DFT results

## CdMgSSe (P3m1, #156)
r²SCAN+D3(BJ) results
volume of the conventional unit cell: 101.2 Å³
number of atoms in the cell: 4
volume per atom: 25.31 Å³

## TaW2 (P-3m1)
PET-MAD-S 1.6 (machine-learned potential) results
volume of the conventional unit cell: 49.62 Å³
number of formula units Z: 1

## Sc2TiO5 (Cmc2_1, #36)
r²SCAN0 results
volume of the conventional unit cell (32 atoms): 393.6 Å³

## KLiRbIrH6 (F-43m, #216)
DFT-LDA results
volume of the conventional unit cell: 530.8 Å³
number of formula units Z: 4

## CaInAlSe4 (I-4)
HSE06 hybrid DFT results
volume of the conventional unit cell: 418.4 Å³
number of atoms in the cell: 14
volume per atom: 29.89 Å³

## Au2CuAg5 (I4/mmm, #139)
HSE06 hybrid DFT results
volume of the conventional unit cell: 271.7 Å³
number of formula units Z: 2
volume per atom: 16.98 Å³

## InAl4Sb3As2 (I-4m2, #119)
r²SCAN+D3(BJ) results
volume of the conventional unit cell: 549.9 Å³
number of atoms in the cell: 20

## Mn2N (Pnnm)
SevenNet-0 (machine-learned potential) results
volume of the conventional unit cell: 59.28 Å³
number of formula units Z: 2
volume per atom: 9.881 Å³